compound, space group, method, remark, result
BBeNb, "P6̄m2, No. 187", GGA-PBE, -, unit cell volume (Z = 1) 30.30 Å³
hexagonal zinc thioindate, "P6₃mc, No. 186", optB88-vdW, -, unit cell volume 333.9 Å³; number of atoms in the cell 14
Ag₂F₅H₂, "Immm, No. 71", GGA-PBEsol, -, unit cell volume (18 atoms) 234.8 Å³
Li10Zr6S17, C2/m, r²SCAN, -, unit cell volume 1214 Å³; number of formula units Z 2; volume per atom 18.39 Å³
Zn16Hf15WO48, R3, HSE, -, "unit cell volume (hexagonal axes, Z = 3) 2777 Å³"
Ag₃AlLa₆, "P2₁/m, No. 11", r²SCAN, -, unit cell volume 590.8 Å³; number of atoms in the cell 20; volume per atom 29.54 Å³
NOS₂Y₃, "C2/m, No. 12", r²SCAN, -, unit cell volume 543.5 Å³; number of formula units Z 4; volume per atom 19.41 Å³
CaCdGe, "P4/nmm, No. 129", PET-OMat-S (machine-learned potential), -, unit cell volume 146.4 Å³; number of atoms in the cell 6; volume per atom 24.41 Å³
copper metastannate, "P2₁/c, No. 14", r2SCAN+rVV10, -, unit cell volume 913.6 Å³; number of atoms in the cell 80
Sc3Ni2Os4, I41/amd, r²SCAN, -, unit cell volume 562.0 Å³; number of formula units Z 4
Pb3SnS4, C2/m, GGA-PBEsol, -, unit cell volume (Z = 2) 402.5 Å³
GaTa, "Cmcm, No. 63", HSE, -, unit cell volume 129.9 Å³; number of atoms in the cell 8; volume per atom 16.23 Å³
AuRbSSe₂U, "C2/m, No. 12", r2SCAN+rVV10, -, unit cell volume (Z = 4) 655.9 Å³
strontium titanium trioxide, "P4mm, No. 99", PBEsol+U, doubtful, unit cell volume (Z = 1) 59.98 Å³
Ni₂PtTa, "P4/mmm, No. 123", AM05, -, unit cell volume 52.41 Å³; number of atoms in the cell 4
MAB phase manganese aluminium boride, "Cmmm, No. 65", r²SCAN, -, unit cell volume (Z = 2) 95.90 Å³
vanadium antimonate, "I4₁/amd, No. 141", r2SCAN+rVV10, -, unit cell volume (24 atoms) 320.6 Å³
AgBi₂I₃O₂, "P4/nmm, No. 129", r2SCAN+rVV10, -, unit cell volume (Z = 2) 408.0 Å³
BiKSeTe, "R3m, No. 160", PET-MAD-S 1.6 (machine-learned potential), -, unit cell volume (hexagonal axes) 406.3 Å³; number of formula units Z 3; volume per atom 33.86 Å³
Cd₃N, "P6₃22, No. 182", GGA-PBE, -, unit cell volume (Z = 2) 152.1 Å³; volume per atom 19.01 Å³
GaIn₆Sb₇, "R3, No. 146", HSE, -, "unit cell volume (hexagonal axes, Z = 3) 1432 Å³"
BaI₄, "P1̄, No. 2", r²SCAN, -, unit cell volume (Z = 2) 480.9 Å³; volume per atom 48.09 Å³
S₆SnSrTi₂, "P4/mmm, No. 123", GGA-PBEsol, -, unit cell volume (Z = 1) 207.3 Å³
wurtzite CdSe, P63mc, r²SCAN, -, unit cell volume (Z = 2) 115.5 Å³
KBrCl, I4/mmm, r2SCAN+rVV10, -, unit cell volume (12 atoms) 387.2 Å³
GaLaOTe₂, "Pca2₁, No. 29", HSE, -, unit cell volume (Z = 4) 507.7 Å³; volume per atom 25.39 Å³
VCoFe, P4/nmm, DFT-LDA, -, unit cell volume 65.26 Å³; number of formula units Z 2; volume per atom 10.88 Å³
Al₂C₄Ta₂Ti, "R3̄m, No. 166", r²SCAN, -, unit cell volume (hexagonal axes) 314.0 Å³; number of formula units Z 3; volume per atom 11.63 Å³
Bi₂In₆PSb₃, "Cm, No. 8", r²SCAN, -, unit cell volume (24 atoms) 829.3 Å³; volume per atom 34.55 Å³
Au₂Ge₂Te₅, "P3̄m1, No. 164", PET-OMat-S (machine-learned potential), -, unit cell volume 234.8 Å³; number of formula units Z 1
Cr₂Sb₂Sr, "P3̄m1, No. 164", HSE, -, unit cell volume (5 atoms) 141.3 Å³
Ge₈S₄Se₃Te, "Cm, No. 8", rev-vdW-DF2, -, unit cell volume (32 atoms) 731.2 Å³